r2SCAN+rVV10 run on Y6PdBr10 (space group #2), at 300 K finished: frequency below which heat is carried (50%) = 23 cm-1, frequency below which heat is carried (90%) = 99 cm-1
derived from Eliashberg theory (on r2SCAN's linear response, with PBEsol's spin-orbit correction) run on Zr4AsTe5 (space group #12) finished: thermodynamic critical field at 0 K = 6 mT
LDA run on HfPd (space group #129), -1.5% biaxial strain in the (110) plane finished: density of states within about 0.2 eV of the Fermi level = 0.836 states/eV per atom, mean Fermi velocity = 2.776 10⁵ m/s
r2SCAN run on CoRh2 (space group Cm) finished: elastic constant (C11) = 404 GPa, elastic constant (C12) = 155 GPa, elastic constant (C13) = 177 GPa, elastic constant (C22) = 418 GPa, elastic constant (C23) = 157 GPa, elastic constant (C33) = 379 GPa
r2SCAN run on Y0.476Mg0.524NiSb (space group #216), randomly mixed alloy finished: mean nearest neighbour distances (Y–Ni) = 2.72 Å, mean nearest neighbour distances (Mg–Ni) = 2.66 Å
r2SCAN run on Y2Mo3Ge4 (space group Pnma) finished: volume = 17.7 Å³/atom
r2SCAN+rVV10 run on NbOBr2 (space group #5), at 300 K finished: frequency below which heat is carried in 100 nm grains (50%) = 80 cm-1, frequency below which heat is carried in 100 nm grains (90%) = 608 cm-1
LDA run on NiZrF6 (space group R-3) finished: largest spin moment on one atom = 1.685 μB
r2SCAN run on Ba3Hf2TiO9 (space group P-3m1) finished: field gradient Vzz (Hf) = -0.77 ×10²¹ V/m², field gradient's asymmetry (Hf) = 0.00, quadrupole coupling size (Hf) = 62.8 MHz, highest NQR line (Hf) = 13.5 MHz, field gradient Vzz (Ti) = 0.20 ×10²¹ V/m², field gradient's asymmetry (Ti) = 0.00
linear response in r2SCAN run on Ti5NbC5 (space group #12) finished: electron-phonon coupling λ = 0.31
r2SCAN run on ZrSi2 (space group Fddd) finished: colour CIELAB (L*) = 78, colour CIELAB (a*) = 0.00, colour CIELAB (b*) = 2, colour CIELAB (C*) = 2
r2SCAN run on Ca2Zn5Ga (space group #63) finished: unscreened plasma energy of free electrons = 4.17 eV, least unscreened plasma energy over polarisations = 3.41 eV, lowest plasmon = 12.13 eV, plasmonic quality −ε1/ε2 at 633 nm = 0.82, sunlight absorbed by an opaque piece = 29 %, daylight through a 10 nm film = 29 %
r2SCAN run on Ge substituting for Si at the ZrSi2(010)/Si(001) interface, 0.42×10¹⁴ per cm² (remark: the contact is strongly strained; an idealized interface; this method failed its lab check) finished: segregation energy (from the interior of Si) = -0.05 eV, segregation energy (from the interior of ZrSi2) = 0.05 eV
r2SCAN+rVV10 shifted to the HSE06 gap run on CsAgHfS3 (space group P21/m) finished: refractive index at long wavelengths = 2.42, electronic permittivity = 5.86, refractive index at 589 nm = 2.61, birefringence at long wavelengths = 0.197, birefringence at 589 nm = 0.292, onset of direct absorption at 1 per μm = 2.52 eV
r2SCAN+rVV10 run on Rb2Au2NpTe4 (space group #12) finished: formation energy = -0.86 eV/atom
r2SCAN run on Ba2AlNbO6 (space group #225) finished: volume = 12.7 Å³/atom
HSE06 run on KNdS2 (space group #166), P(S) defect (remark: further charges may be stable; 4f levels left out) finished: transition level above valence band (+3/0) = 0.99 eV, transition level below conduction band (+3/0) = 2.14 eV, transition level above valence band (0/-1) = 1.31 eV, transition level below conduction band (0/-1) = 1.81 eV
r2SCAN run on SrAuF4 (space group #140), at 300 K finished: lattice thermal conductivity = 4.0 W/(m K), isotopically pure lattice thermal conductivity = 4.0 W/(m K), lattice thermal conductivity in 100 nm grains = 2.7 W/(m K), lattice thermal diffusivity = 1.7 mm²/s, isochoric heat capacity = 2.36 MJ/(m³ K), heat capacity weighted anharmonic linewidth percent of frequency = 3.2
SCAN run on ScGa5N6 (space group #115), on the lattice of ScAl5N6 finished: theoretical smallest direct gap = 2.671 eV
r2SCAN+rVV10 run on CsPrCdTe3 (space group #63) (remark: 4f levels left out) finished: gap slope with pressure = -115 meV/GPa, theoretical gap slope with log volume = 2.19 eV, theoretical least direct gap slope with log volume = 0.98 eV, hydrostatic bulk modulus = 18.9 GPa
r2SCAN run on Ga4P2AsSb (space group P3m1), on the lattice of Al4P2AsSb finished: mean distance to the nearest neighbour = 2.429 Å, mean distance from the Ga site to its 4 nearest neighbours = 2.472 Å
r2SCAN run on IrZn2 (space group #123) finished: interband ε2 (3 eV) = 3.3, interband ε2 (5 eV) = 11
r2SCAN, from the Fermi surface run on Li3Ag6In (space group #11) finished: mean plasma frequency = 5.30 eV
r2SCAN run on Ag7Au2In2 (space group #12) finished: electrons per atom (filled shells, In 5p) = 2.5, band centre from the Fermi level (filled shells, In 5p) = -3.26 eV